formula; symmetry; method; result
AlAuS2; C2/c, No. 15; HSE06; calculated band gap 3.6 eV
C12H10Br2HgN2; P-1, No. 2; r²SCAN+rVV10; "mean Bader basin volume (N) 13.2 Å³; mean Bader basin volume (H) 6.2 Å³; mean Bader basin volume (Hg) 22.7 Å³; mean Bader basin volume (C) 10.4 Å³; mean Bader basin volume (Br) 38.2 Å³"